Simulation summary

formula  space group  method  result
CoNiAs6  C2/m  r2SCAN  convex hull distance ΔE_hull 22 meV/atom; E_coh per atom 3.55 eV/atom; electronic DOS g(EF) 0.42 per eV per atom; bare Sommerfeld coefficient 7.84 mJ/(mol K²); calculated density 6.67 g cm⁻³
KH3Cl4  R-3c  r2SCAN  vibrational entropy at 50 K 52.0 J/(mol K); vibrational entropy at 100 K 115.2 J/(mol K); vibrational entropy at 200 K 197.6 J/(mol K); vibrational entropy at 298 K 254.4 J/(mol K); vibrational entropy at 600 K 366.4 J/(mol K); vibrational entropy at 1000 K 456.8 J/(mol K)